Simulation summary

At the r2SCAN+rVV10 level, the (111) face of ZrW7 [P4/mmm] shows an E_vac − EF of 4.35 eV.

According to r2SCAN with HSE06 band edges, Cl on O's site in HfGeO4 [I41/a] (in the growth that favours it most) has a defect formation energy ΔHD,q (q = +1, EF = EV) of -0.59 eV, a defect formation energy ΔHD,q (q = 0, EF = EV) of 4.63 eV and a defect formation energy ΔHD,q (q = -1, EF = EV) of 8.91 eV.